Calculated properties

Within r2SCAN+rVV10, BaLaAgSe₂S (Cmcm) (600 K) is found to have a frequency ω at which the normalized cumulative κ_L reaches 50% of 37 1/cm and a frequency ω at which the normalized cumulative κ_L reaches 90% of 107 1/cm.